DFT results

KCoO₂ (space group P3₂21) by r²SCAN+U -> volume of the unit cell (Z = 3) 185.5 Å³, volume per atom 15.46 Å³
In₄SbS₈ (space group Cm) by r²SCAN+rVV10 -> volume of the conventional unit cell 652.9 Å³, number of atoms in the cell 26
HfV₂C₂ (space group R3̄m) by OFR2 -> unit cell volume (hexagonal axes) 172.2 Å³, number of formula units Z 3
ScIrRh₂ (space group P4/mmm) by r2SCAN meta-GGA -> cell volume V 59.48 Å³, number of formula units Z 1, volume per atom 14.87 Å³
Cs₂LiPt₃Ga₄ (space group I4/mmm) by DFT (PBE) -> cell volume V 597.2 Å³, number of formula units Z 2
MnPdNi₂ (space group R3m) by DFT (PBEsol) (remark: not the ground state) -> volume of the unit cell (hexagonal axes) 141.1 Å³, number of atoms in the cell 12
Al₃GaP₂Sb₂ (space group Pm) by TM -> cell volume V (8 atoms) 192.9 Å³
Pd2Si (space group I4/mmm) by DFT (PBE) -> cell volume (Z = 2) 94.48 Å³
Pb₂Zr₃O₈ (space group C2/m) by DFT (PBEsol) -> cell volume 406.4 Å³, number of formula units Z 2
Sc₂GeO₂ (space group I4/mmm) by r2SCAN meta-GGA -> cell volume 158.3 Å³, number of formula units Z 2
PbSrBiSbO6 (space group F-43m) by r²SCAN50 -> unit-cell volume (40 atoms) 589.2 Å³, volume per atom 14.73 Å³
Heusler TiCo₂Sn (space group Fm3̄m) by MACE-MPA-0 (machine-learned potential) -> volume of the conventional unit cell 222.1 Å³, number of formula units Z 4
CsRb₂ScTa₂O₈ (space group P3̄m1) by r2SCAN meta-GGA -> cell volume 255.1 Å³, number of formula units Z 1, volume per atom 18.22 Å³
C15H16N2O5S (space group P-1) by r²SCAN+rVV10 -> conventional cell volume (78 atoms) 751.1 Å³
CuHgSeI (space group Pmma) by HSE06+D3 -> volume of the unit cell 435.2 Å³, number of atoms in the cell 16, volume per atom 27.20 Å³
MgIn₃ (space group Fmmm) by PET-OMat-S (machine-learned potential) (remark: doubtful) -> volume of the conventional unit cell 406.3 Å³, number of formula units Z 4
Zn2STe (space group I-42d) by r²SCAN50 -> unit-cell volume 377.3 Å³, number of atoms in the cell 16
BaAsO₃ (space group R3m) by r2SCAN meta-GGA -> unit cell volume (hexagonal axes) 534.6 Å³, number of formula units Z 6, volume per atom 17.82 Å³
vysotskite (PdS) (space group P42/m) by RPBE -> unit cell volume 292.3 Å³, number of formula units Z 8
MgCdZn₂S₄ (space group I4̄2m) by HSE06 hybrid DFT -> cell volume V 350.8 Å³, number of formula units Z 2
Cs₆ZnCl₈ (space group R3̄) by r²SCAN+rVV10 -> volume of the unit cell (hexagonal axes) 1566 Å³, number of atoms in the cell 45
KNa₂AsO₄ (space group I4̄2m) by LAK -> cell volume V 236.4 Å³, number of atoms in the cell 16, volume per atom 14.77 Å³
alpha-stannous selenide (space group Pnma) by rev-vdW-DF2 -> conventional cell volume (Z = 4) 219.7 Å³, volume per atom 27.46 Å³
Ti₃Os₂O₁₀ (space group P4₂/mnm) by r²SCAN+U -> unit cell volume 318.9 Å³, number of atoms in the cell 30